compound	space group	functional	remark	result
FeCoB2	Pmc21	r²SCAN	the magnetic order is undecided	magnetic moment 0.00 μB/formula unit
TiGe7O16	Immm	HSE	-	total magnetic moment 0.00 μB per formula unit
SrZnSbH	P4/nmm	r²SCAN	-	total magnetic moment 0.00 μB/formula unit
Rb2AgCaF6	#123	r²SCAN	-	magnetic moment per formula unit 0.00 μB
W3Re4B3	#186	r²SCAN	-	total spin moment per formula unit 0.00 μB
YBe2B2C	#139	GGA-PBEsol	-	total spin moment 0.00 μB per formula unit
Ca5Ag4Mg5F24	#14	r2SCAN+rVV10	-	net moment per formula unit 0.00 μB
InGa3As4	I-42m	r²SCAN	-	total spin moment 0.00 μB per formula unit
ZrNi5	#186	r²SCAN	-	net magnetic moment 2.00 μB/formula unit
CaHfPt	#129	r²SCAN	-	total spin moment per formula unit 0.00 μB
Zr15O2	#162	r²SCAN	-	magnetic moment per formula unit 0.00 μB
Fe2Ir	#12	r²SCAN	-	net moment per formula unit 6.72 μB
WMoIr2Co4	Amm2	GGA-PBEsol	another spin order may be lower	magnetic moment 1.42 μB/formula unit
IrCo2Pt	#129	HSE	doubtful: the result may owe much to the strain of another method's geometry; another spin order may be lower	total spin moment 5.63 μB per formula unit
KBaBi	#194	GGA-PBE	-	total magnetic moment per formula unit 0.00 μB
tetragonal TaRu	-	r²SCAN	-	magnetic moment per formula unit 0.00 μB